Y8SnSb5 (I-4), 119Sn Mössbauer spectrum | r2SCAN+rVV10 | isomer shift against CaSnO3 or SnO2 (Sn) 1.79 mm/s | quadrupole splitting (Sn) -0.45 mm/s | field gradient Vzz (Sn) 5.46 ×10²¹ V/m² | field gradient's asymmetry (Sn) 0.00
NiAs-type IrSn | r2SCAN | formation energy -0.25 eV/atom
Y3Mg2RhIr2Zn (Amm2) | r2SCAN | unscreened plasma energy of free electrons 3.50 eV | least unscreened plasma energy over polarisations 3.18 eV | lowest plasmon 13.62 eV | plasmonic quality −ε1/ε2 at 633 nm 0.13 | sunlight absorbed by an opaque piece 40 % | daylight through a 10 nm film 22 %
orthorhombic SrAlO(BO3) (Pccn, #56) | r2SCAN | electron density of states mass 0.52 m_e | effective density of conduction states at 300 K 9.3e+18 per cm³ | distance to the next conduction band 0.60 eV | hole mass 4.3 m_e | hole density of states mass 6.0 m_e | effective density of valence states at 300 K 3.7e+20 per cm³
rhombohedral potassium strontium cadmium iodide K2SrCdI6 (R3, #146) | r2SCAN+rVV10 | field gradient Vzz (Sr) 0.69 ×10²¹ V/m² | field gradient's asymmetry (Sr) 0.00 | quadrupole coupling size (Sr) 5.10 MHz | highest NQR line (Sr) 0.850 MHz | field gradient Vzz (Cd) 0.34 ×10²¹ V/m² | field gradient's asymmetry (Cd) 0.00
tetragonal intermetallic Ti2Pt9Ga (P4/mmm, #123) | r2SCAN | plasma frequency 2.83 eV | rms Fermi velocity 3.58 ×10⁵ m/s | resistivity times mean free path 24.2 ×10⁻¹⁶ Ω m² | lowest plasma frequency 2.72 eV | highest plasma frequency 2.88 eV | resistivity times mean free path along best axis 23.3 ×10⁻¹⁶ Ω m²
WMo2Se3Te3 (Cm), sheet, 2 layers | HSE06+D3 | cleavage energy 0.36 J/m2
Tl3Ge2Br7 (I4/mmm) | r2SCAN+rVV10 | formation energy -0.73 eV/atom
rhombohedral intermetallic Y3Ni7Rh2 (R-3m, #166) | r2SCAN | field gradient Vzz (Rh) -2.25 ×10²¹ V/m² | field gradient's asymmetry (Rh) 0.00
rhombohedral La2SF4 (R-3m, #166) | r2SCAN | shear modulus 45.0 GPa | Young's modulus 118 GPa | Poisson ratio 0.31 | density 5.65 g/cm³ | hydrostatic bulk modulus 102 GPa | universal anisotropy index 0.49
hexagonal Laves phase HfFe2 | r2SCAN with spin-orbit coupling, self-consistent | self-consistent anisotropy constant K in r2SCAN -0.51 MJ/m³ | self-consistent anisotropy energy per magnetic atom in r2SCAN -0.070 meV
rhombohedral intermetallic Sc3Ni8Zn (R3m, #160) | r2SCAN | states at the Fermi level per eV per atom of its element (Sc 3d) 0.37 | states at the Fermi level per eV per atom of its element (Ni 3d) 0.65 | states at the Fermi level per eV per atom of its element (Zn 3d) 0.006
NiCo3F8 (P1) | r2SCAN+U | calculated band gap 3.77 eV
2H-AgCoO2 (P63/mmc), at 300 K | r2SCAN+U | lattice thermal conductivity (a) 99 W/(m K) | lattice thermal conductivity (b) 99 W/(m K) | lattice thermal conductivity (c) 44 W/(m K)
Ba2ZrS4 (Pnma) | r2SCAN+rVV10 | electron mass (along a) 0.51 m_e | electron mass (along c) 0.66 m_e | electron mass (along b) 0.71 m_e
trigonal cerium magnesium indium bromide CeMgInBr6 (P-31c, #163) | r2SCAN+U | field gradient Vzz (Mg) -0.106 ×10²¹ V/m² | field gradient's asymmetry (Mg) 0.00 | quadrupole coupling size (Mg) 0.509 MHz | highest NQR line (Mg) 0.153 MHz | field gradient Vzz (In) -0.67 ×10²¹ V/m² | field gradient's asymmetry (In) 0.00